Calculated properties

r2SCAN+rVV10 gives anti-PbCl2-type Rb2S a magnetic moment per formula unit of 0.00 μB.
PBE+D3 gives γ-Ni2SiO4 (remark: D3 may have made this false; in its own antiferromagnetic order) a magnetic moment per formula unit of 0.00 μB.
HSE gives GaFe2La [P6_3/mmc] (remark: another spin order may be lower) a magnetic moment per formula unit of 4.58 μB.
GGA-PBE gives Sn5Ir9B4 [P-62m] a magnetic moment per formula unit of 0.00 μB.
LDA (VWN) predicts that Cd2MnI6 [P-31m] (remark: other calculations of this phase find no net moment) has a magnetic moment per formula unit of 5.00 μB.
r²SCAN predicts that Fe2Sr3B4C4AsP [Pcca] has a magnetic moment per formula unit of 0.00 μB.
r²SCAN predicts that Co4Si3 [P2_1] (remark: the magnetic order is undecided) has a magnetic moment per formula unit of 2.37 μB.
r²SCAN gives Be2MgSe3 [Fdd2] a magnetic moment per formula unit of 0.00 μB.
r²SCAN predicts that CuNpRbS3 [Cmcm] has a magnetic moment per formula unit of 3.0 μB.
r2SCAN+U predicts that ZrRhMnO5 [Cc] has a magnetic moment per formula unit of 0.00 μB.
HSE12s predicts that MoCrSi4C6 [P3m1] (remark: another spin order may be lower) has a magnetic moment per formula unit of 2.01 μB.
BEEF-vdW gives Ni2Y2Se [R-3m] a magnetic moment per formula unit of 0.18 μB.
SCAN predicts that Ti3CrN4 [P4/mmm] has a magnetic moment per formula unit of 0.44 μB.
r²SCAN predicts that AlNdH6 [R-3m] (remark: other calculations of this phase find no net moment) has a magnetic moment per formula unit of 3.00 μB.
r2SCAN+U gives SnMnCaO4 [Imma] a magnetic moment per formula unit of 0.00 μB.
MS2 predicts that LaOs2 [P63/mmc] has a magnetic moment per formula unit of 0.00 μB.